DFT results

| crystal | space group | functional | result |
|---|---|---|---|
| Nb₂PdSe₄S₂ | No. 12 | r²SCAN+rVV10 | elastic constant (C46) -1.6 GPa |
| Mg-Nb-Fe compound MgNbFe₄ | No. 216 | r²SCAN + spin-orbit coupling | orbital moments (spins along a, Nb) -0.026 μB; orbital moments (spins along a, Fe) 0.043 μB |